Calculated properties

Ba$_3$Lu$_2$O$_5$Se (P4/mmm, tetragonal) was studied in r2SCAN meta-GGA, where its average Bader charge of Ba equals 1.50 e, its average Bader charge of Lu equals 2.11 e, its average Bader charge of O equals -1.45 e and its average Bader charge of Se equals -1.45 e.
Within r2SCAN meta-GGA, Ag3Cd2RuO6 (C2/m) is found to have an average Bader charge of Ag of 0.54 e, an average Bader charge of Cd of 1.33 e, an average Bader charge of Ru of 2.15 e and an average Bader charge of O of -1.07 e.
ScGeSi (Cmcm) was studied in r2SCAN meta-GGA, where its average Bader charge of Sc equals 1.50 e, its average Bader charge of Ge equals -0.55 e and its average Bader charge of Si equals -0.95 e.
La$_3$BiPN (P2$_1$/m, monoclinic) was studied in r2SCAN+rVV10, where its average Bader charge of La equals 1.68 e, its average Bader charge of Bi equals -1.64 e, its average Bader charge of P equals -1.73 e and its average Bader charge of N equals -1.67 e.